DFT results

[HSE] SrMnTeO6 (space group P312, No. 149): calculated band gap = 4.06 eV
[r²SCAN] barium beryllium fluoride (space group Pnma, No. 62): nearest neighbours (Be–F) = 1.53 Å, nearest neighbours (Ba–F) = 2.68 Å
[r2SCAN shifted to the HSE06 gap] Na2LiAg3Cl6 (space group C2/m, No. 12): refractive index at long wavelengths = 1.81, electronic permittivity = 3.28, refractive index at 589 nm = 1.84, birefringence at long wavelengths = 0.002, birefringence at 589 nm = 0.003, Abbe number = 39
[HSE06 with spin–orbit coupling] WMo2S6 (space group P3m1, No. 156): undoped Seebeck coefficient (900 K) = -124 μV/K
[r²SCAN] Sc4MgAgAl2 (space group R-3m, No. 166): nearest neighbours (Sc–Ag) = 2.89 Å, nearest neighbours (Sc–Al) = 2.92 Å, nearest neighbours (Sc–Mg) = 3.01 Å
[HSE06 with spin–orbit coupling] AgAsSe2 (space group R-3m, No. 166), electron carriers: Seebeck coefficient at 600 K (doping 1e+18 per cm³) = -159 μV/K, Seebeck coefficient at 600 K (doping 1e+19 per cm³) = -345 μV/K, Seebeck coefficient at 600 K (doping 1e+20 per cm³) = -199 μV/K, Seebeck coefficient at 600 K (doping 1e+21 per cm³) = -75 μV/K
[HSE] α-zirconium(II) iodide: calculated band gap = 0.65 eV [lab value: band gap 0.1 eV (α (β-MoTe2 type), approximate, electrical)]
[r²SCAN] NbVC2 (space group R-3m): states at the Fermi level per eV per atom of its element (Nb 4d) = 0.34, states at the Fermi level per eV per atom of its element (V 3d) = 0.94, states at the Fermi level per eV per atom of its element (C 2p) = 0.13